r²SCAN+rVV10 gives Y4Sb3S in Cmmm a zz component of the S electric-field-gradient tensor in its principal axis system of 1.25 ×10²¹ V/m², a sulfur electric field gradient (EFG) asymmetry parameter of 0.09, a magnitude of e²qQ/h at the S site of 2.09 MHz and a highest S NQR frequency of 1.05 MHz.
r²SCAN gives Ti2PdPtAl2 in P-6m2, No. 187 a zz component of the Ti electric-field-gradient tensor in its principal axis system of -4.18 ×10²¹ V/m², a titanium electric field gradient (EFG) asymmetry parameter of 0.00, a magnitude of e²qQ/h at the Ti site of 25.0 MHz, a highest Ti NQR frequency of 5.35 MHz, a zz component of the Pd electric-field-gradient tensor in its principal axis system of 8.79 ×10²¹ V/m² and a palladium electric field gradient (EFG) asymmetry parameter of 0.00.
r²SCAN gives Nb4AuSnC2 in P-6m2, No. 187 a zz component of the Sn electric-field-gradient tensor in its principal axis system of -30.0 ×10²¹ V/m² and a tin electric field gradient (EFG) asymmetry parameter of 0.00.
r²SCAN gives HfZrPd2Cu2In2 in P-4m2, No. 115 a zz component of the Cu electric-field-gradient tensor in its principal axis system of -0.43 ×10²¹ V/m², a copper electric field gradient (EFG) asymmetry parameter of 0.85, a magnitude of e²qQ/h at the Cu site of 2.28 MHz and a highest Cu NQR frequency of 1.27 MHz.
r²SCAN+U predicts that NiPtO4 in Cmmm, No. 65 has a zz component of the Ni electric-field-gradient tensor in its principal axis system of 0.24 ×10²¹ V/m², a nickel electric field gradient (EFG) asymmetry parameter of 0.41, a magnitude of e²qQ/h at the Ni site of 0.931 MHz and a highest Ni NQR frequency of 0.478 MHz.
r²SCAN predicts that Y3C2 in R-3c, No. 167 has a zz component of the Y electric-field-gradient tensor in its principal axis system of 14.6 ×10²¹ V/m², an yttrium electric field gradient (EFG) asymmetry parameter of 0.59, a zz component of the C electric-field-gradient tensor in its principal axis system of 0.16 ×10²¹ V/m² and a carbon electric field gradient (EFG) asymmetry parameter of 0.00.
r²SCAN predicts that Ni2RhAu in P4/mmm, No. 123 has a zz component of the Ni electric-field-gradient tensor in its principal axis system of -1.77 ×10²¹ V/m², a nickel electric field gradient (EFG) asymmetry parameter of 0.00, a magnitude of e²qQ/h at the Ni site of 6.92 MHz, a highest Ni NQR frequency of 3.46 MHz and a rhodium electric field gradient (EFG) asymmetry parameter of 0.00.
r²SCAN+rVV10 predicts that YI4 in C2/m, No. 12 has a zz component of the Y electric-field-gradient tensor in its principal axis system of 0.36 ×10²¹ V/m² and an yttrium electric field gradient (EFG) asymmetry parameter of 0.91.
r²SCAN gives YMg3Ag2 in C2/m, No. 12 a zz component of the Y electric-field-gradient tensor in its principal axis system of 5.78 ×10²¹ V/m² and an yttrium electric field gradient (EFG) asymmetry parameter of 0.49.
r²SCAN+rVV10 predicts that Cs2CdO2 in C2/m, No. 12 has a zz component of the Cd electric-field-gradient tensor in its principal axis system of -30.0 ×10²¹ V/m² and a cadmium electric field gradient (EFG) asymmetry parameter of 0.98.
r²SCAN+rVV10 predicts that C14H10N4O6S in P-1, No. 2 has a zz component of the S electric-field-gradient tensor in its principal axis system of -21.1 ×10²¹ V/m², a sulfur electric field gradient (EFG) asymmetry parameter of 0.78, a magnitude of e²qQ/h at the S site of 35.4 MHz and a highest S NQR frequency of 19.5 MHz.
r²SCAN gives Mg5Ag6Sn in Cmmm, No. 65 a zz component of the Sn electric-field-gradient tensor in its principal axis system of 1.85 ×10²¹ V/m² and a tin electric field gradient (EFG) asymmetry parameter of 0.69.
r²SCAN+U gives MgZnNiMnTi4O12 in P1, No. 1 a zz component of the Mg electric-field-gradient tensor in its principal axis system of 0.31 ×10²¹ V/m², a magnesium electric field gradient (EFG) asymmetry parameter of 0.81, a magnitude of e²qQ/h at the Mg site of 1.48 MHz, a highest Mg NQR frequency of 0.404 MHz, a zz component of the Zn electric-field-gradient tensor in its principal axis system of 2.10 ×10²¹ V/m² and a zinc electric field gradient (EFG) asymmetry parameter of 0.49.
r²SCAN predicts that SrPdZnGa in R3m, No. 160 has a zz component of the Ga electric-field-gradient tensor in its principal axis system of 1.35 ×10²¹ V/m², a gallium electric field gradient (EFG) asymmetry parameter of 0.00, a magnitude of e²qQ/h at the Ga site of 5.57 MHz and a highest Ga NQR frequency of 2.78 MHz.
r²SCAN+rVV10 gives C16H18Cl2N4 in P-1 a zz component of the Cl electric-field-gradient tensor in its principal axis system of 34.1 ×10²¹ V/m², a chlorine electric field gradient (EFG) asymmetry parameter of 0.16, a magnitude of e²qQ/h at the Cl site of 67.3 MHz and a highest Cl NQR frequency of 33.8 MHz.
r²SCAN predicts that CaIrZn3 in P4/nmm, No. 129 has a zz component of the Ca electric-field-gradient tensor in its principal axis system of 2.90 ×10²¹ V/m², a calcium electric field gradient (EFG) asymmetry parameter of 0.00, a magnitude of e²qQ/h at the Ca site of 2.86 MHz and a highest Ca NQR frequency of 0.613 MHz.